According to r²SCAN+rVV10 with HSE06 band edges, antisite As on the Al sublattice in ordered AlSb$_{0.75}$As$_{0.25}$ [P$\bar{4}$3m] (in the growth that favours it most) has a formation energy for E$_{F}$ in the middle of the band gap of 2.07 eV. According to DFT-r2SCAN, NiCuZn [C2/c] has a ratio of absorption cross-section to particle volume for a small sphere suspended in water at wavelengths of 400 to 700 nm of 19 μm²/μm³ and a ratio of absorption cross-section to particle volume for a small sphere suspended in water at wavelengths of 700 to 1350 nm of 4.5 μm²/μm³. At the DFT-HSE06 level, TaRuC [P-62m] (on the lattice of ZrRuC) shows a N(E) within ~0.2 eV of E$_{F}$ of 0.449 states/eV per atom. According to DFT-r2SCAN, Au$_{2}$AgIn$_{2}$Sn [R3m] (-3.6% biaxial strain in the (0001) plane, other dimensions held) has a N(E) within ~0.2 eV of E$_{F}$ of 0.300 states/eV per atom and an average in-plane stress (σ$_{xx}$ + σ$_{yy}$)/2 (tensile > 0) of -7.341 GPa. According to rev-vdW-DF2, CaBi$_{2}$ [Cmcm] has a formation energy per atom of -0.59 eV/atom. According to DFT-r2SCAN, D0a MoNi$_{3}$ (+1.6% biaxial strain in the (001) plane) has a lattice constant a of 4.265 angstrom, a lattice parameter b of 5.057 angstrom, a c of 4.362 angstrom, a crystallographic density D$_{x}$ of 9.602 g/cm³, an average nearest-neighbor distance of 2.497 angstrom and a shortest Mo–neighbor distance in the first coordination shell of 2.507 angstrom. As measured, MoNi3 (oP8, Pmmn) has a = 5.06 Å (on the paper's own axes). At the DFT-r2SCAN level, YScSe$_{2}$ [R$\bar{3}$m] shows an interband part of Im ε(ω) at a photon energy of 0.5 eV of 13, an interband part of Im ε(ω) at a photon energy of 0.75 eV of 4.9, an interband part of Im ε(ω) at a photon energy of 1 eV of 3.3, an interband part of Im ε(ω) at a photon energy of 1.25 eV of 2.8, an interband part of Im ε(ω) at a photon energy of 1.5 eV of 2.5 and an interband part of Im ε(ω) at a photon energy of 2 eV of 2.2. At the DFT-r2SCAN level, Fe$_{4}$Co$_{8}$GaGe$_{3}$ [R$\bar{3}$m] shows a Ga magnetic moment of -0.05 μ_B. According to DFT-r2SCAN, the (010) surface plane of RbGeF$_{2}$Cl [P2$_{1}$/m] (18.0 Å film) has a surface EA of 2.19 eV. At the DFT-r2SCAN level, AuSiAs [R3m] (+3% uniaxial strain along [11-20], other dimensions held) shows a lowest ω$_{opt}$(Γ) (< 0 if imaginary) of 85.77 1/cm, a one-third of the trace of the high-frequency dielectric tensor of 10.94 and a direction-averaged n(0) of 3.307. According to MACE-MPA-0 (machine-learned potential), Ir$_{2}$CoNi [C2/m] (-0.75% uniaxial strain along [100]) has a lowest ω$_{opt}$(Γ) (< 0 if imaginary) of 111.0 1/cm. At the DFT-r2SCAN level, Zr3Ag2Zn [P4/mmm] shows an unscreened free-electron (Drude) plasma energy of 3.23 eV, a lowest bare plasma energy over all polarisations of 2.40 eV, a lowest bulk plasmon energy of 12.95 eV, a −Re(ε)/Im(ε) at a wavelength of 633 nm of 0.25, a percentage of solar radiation absorbed by an opaque slab of 41 % and a light transmittance τ$_{v}$ of a 10 nm layer of 30 %. At the DFT-r2SCAN level, VMo$_{3}$Cr$_{4}$ [Pmmm] shows a ratio of absorption cross-section to particle volume for a small sphere suspended in water at wavelengths of 400 to 700 nm of 7.5 μm²/μm³ and a ratio of absorption cross-section to particle volume for a small sphere suspended in water at wavelengths of 700 to 1350 nm of 3.4 μm²/μm³. At the r²SCAN+U level, NaCrHf$_{2}$F$_{11}$ [P$\bar{1}$] shows a Hf–F nearest-neighbor distance of 1.94 angstrom, a Cr–F nearest-neighbor distance of 1.98 angstrom and a Na–F nearest-neighbor distance of 2.20 angstrom. According to DFT-r2SCAN, a neutral N vacancy in RaHN [I4mm] (24-atom cell, from the pure elements) has a defect formation energy of 1.76 eV. According to MACE-MPA-0 (machine-learned potential), anti-rutile dititanium nitride has a lowest ω$_{opt}$(Γ) (< 0 if imaginary) of 99.24 1/cm. At the DFT-r2SCAN level, silver (Ag) shows an interband part of Im ε(ω) at a photon energy of 0.5 eV of 0.00, an interband part of Im ε(ω) at a photon energy of 0.75 eV of 0.00, an interband part of Im ε(ω) at a photon energy of 1 eV of 0.00, an interband part of Im ε(ω) at a photon energy of 1.25 eV of 0.00, an interband part of Im ε(ω) at a photon energy of 1.5 eV of 0.00 and an interband part of Im ε(ω) at a photon energy of 2 eV of 0.00. At the DFT-r2SCAN level, ordered AgGa$_{0.5}$Al$_{1.5}$ [P6$_{3}$/mmc] shows a number of electrons in occupied 3p states per Al atom of 2.2 and a normalized first moment of the occupied Al 3p projected density of states about E$_{F}$ of -4.25 eV. At the DFT-r2SCAN level, Cu$_{3}$Mg$_{2}$AsO$_{6}$ [R$\bar{3}$c] shows a theoretical band gap E$_{g}$ of 1.45 eV. According to r²SCAN+rVV10 with HSE06 band edges, a H monovacancy in CsOH·3H$_{2}$O [P2$_{1}$/c] (site 4e at 0.35 0.66 0.41) has a zero-phonon transition energy for electron capture by the q = 0 defect of 4.63 eV, a Franck-Condon shift d$_{FC}$ for capture of an electron by a center of charge 0 of 2.72 eV, a ⟨ħω⟩ (e⁻ capture, initial q = 0) of 115 meV, a configuration-coordinate crossing-point barrier for electron capture by the 0 charge state of 0.33 eV, an emission peak energy for radiative electron capture in charge state 0 of 1.91 eV and a PL band width W(300 K) for electron capture by the 0 state of 1.33 eV. At the r²SCAN+rVV10 level, C6H4CdNO5P [P21/c, no. 14] shows an effective mass of electrons along the crystallographic c axis of 4.6 m0, an effective electron mass in the b direction of 5.0 m0 and a conduction-band effective mass along the bc-plane normal of 39 m0. According to SevenNet-l3i5 (machine-learned potential), MoPd$_{2}$Au$_{2}$ [P$\bar{3}$m1] has a polycrystalline shear modulus in the Voigt-Reuss-Hill approximation of 22.99 GPa, an E$_{VRH}$ of 65.36 GPa, a C11 of 185.7 GPa, a C12 of 130.6 GPa, a C13 of 107.0 GPa and a C33 of 192.3 GPa. At the DFT-r2SCAN level, Gd$_{2}$Co$_{2}$Hg [Cmmm] shows a number of electrons in occupied 5d states per Hg atom of 9.9 and a normalized first moment of the occupied Hg 5d projected density of states about E$_{F}$ of -7.57 eV. According to DFT-r2SCAN, a Bi atom occupying a S lattice site (site 2 of 2) in 4H-zinc sulfide [P6$_{3}$mc] (1 in 16) has a substitutional energy of 3.96 eV.